First-principles data

interface between Rh(001) and tungsten carbide-type TaN(101̄0) by r2SCAN+rVV10 → equilibrium interface separation d_eq 1.91 Å
Sc2Mg2Ru (I4/mmm) by r²SCAN → density of states at the Fermi level 0.45 per eV per atom
LiPbMgCl5 (C2/c) by r2SCAN+rVV10 → computed energy gap 3.69 eV
rock salt hafnium nitride (#225) by HSE06 → formation energy from the elements -1.76 eV/atom; vs experiment: formation enthalpy -373.6 kJ/mol (cubic, 298 K)
TiSi₂(001) [Fddd] on MgSiAs₂(110) by r2SCAN+rVV10 with HSE06 band edges (remark: this method failed a lab check: a barrier's change between two metals on one substrate) → n-type barrier height 0.637 eV, p-type barrier height 1.12 eV
Sr2IrP (Amm2) by r2SCAN+rVV10 → Ir–P nearest-neighbor distance 2.32 Å, Sr–P nearest-neighbor distance 2.99 Å, Sr–Ir nearest-neighbor distance 3.00 Å
AsGa₂InN₂(010) surface (#44), 7.3 Å slab by MACE-MPA-0 (machine-learned potential) → surface energy per unit area 0.55 J m-2
CuCoTiS4 (Imma) by r²SCAN → second-order elastic constant C44 48.9 GPa, second-order elastic constant C55 40.0 GPa, second-order elastic constant C66 39.4 GPa